DFT results

La6CoIr2Pd (R3) / r²SCAN / zz component of the Co electric-field-gradient tensor in its principal axis system -1.92 ×10²¹ V/m² / EFG asymmetry (Co) 0.00 / Co quadrupolar coupling constant CQ (absolute value) 19.5 MHz / highest zero-field quadrupole resonance frequency of the Co nuclei 4.18 MHz / zz component of the Pd electric-field-gradient tensor in its principal axis system -6.63 ×10²¹ V/m² / EFG asymmetry (Pd) 0.00
La3Mg3Ir2Pd (P-62m) / r²SCAN / rigidity modulus 28.3 GPa / tensile modulus 75.5 GPa / Poisson's ratio (μ) 0.34 / ρ_calc 7.91 g/cm^3 / hydrostatic bulk modulus 76.4 GPa / elastic anisotropy index Aᵁ 0.32